crystal, functional, electron drift velocity at the breakdown field [10⁷ cm/s]
InP region 0.5 µm thick with a doping level of 1 × 10¹⁵ cm⁻³, PBE phonon scattering with HSE06-matched bands in an energy-diffusion equation, 0.556
0.5 µm thick AlGaAs2 layer with a doping concentration of 5 × 10¹⁶ cm⁻³, PBE phonon scattering with HSE06-matched bands in an energy-diffusion equation, 0.581